| Crystal | Space group | Functional | Remark | Result |
|---|---|---|---|---|
| B2 LuIr | Pm-3m | PBE | - | net moment per formula unit 0.00 μB |
| KAlICl<sub>3</sub> | Pnma | r2SCAN | - | total magnetic moment 0.00 μB/formula unit |
| Hf<sub>2</sub>WN<sub>2</sub> | I4/mmm | r2SCAN | - | net moment 0.00 μB/formula unit |
| AcMgPb | I4/mmm | PBEsol | - | total magnetic moment 0.00 μB/formula unit |
| Fe<sub>6</sub>PtNi | P4/mmm | WC | another spin order may be lower | net moment 16.65 μB/formula unit |
| TiNbAs | Pnma | r2SCAN | - | net moment per formula unit 0.00 μB |
| VOS | Pmn2<sub>1</sub> | r2SCAN+rVV10 | another spin order may be lower | magnetic moment 1.00 μB/formula unit |
| TiP<sub>2</sub>S<sub>6</sub> | Fdd2 | r2SCAN | - | magnetic moment 0.00 μB per formula unit |
| Sr<sub>6</sub>AlFeO<sub>2</sub> | Fm-3m | PBEsol+SOC | another spin order may be lower | magnetic moment 1.77 μB/formula unit |
| KFeMoO<sub>5</sub> | Ima2 | r2SCAN+U | - | total spin moment 0.00 μB/formula unit |
| RbScAl<sub>4</sub>CSe<sub>6</sub> | F-43m | r2SCAN+rVV10 | - | magnetic moment 0.00 μB/formula unit |
| ScHf(CN3)(CN2) | P21/m | r2SCAN+rVV10 | - | M<sub>tot</sub> per f.u. 0.00 μB |
| Po2S3 | Pnma | r2SCAN | - | net moment per formula unit 0.00 μB |
| NiO<sub>8</sub>ICl | R3 | rVV10 | another spin order may be lower | magnetic moment 2.00 μB per formula unit |
| FeCo<sub>4</sub>Al<sub>3</sub> | P4/mmm | r2SCAN | - | total spin moment 0.00 μB per formula unit |
| orthorhombic lanthanum ferrite | Pnma | optB88-vdW | - | total spin moment per formula unit 3.08 μB |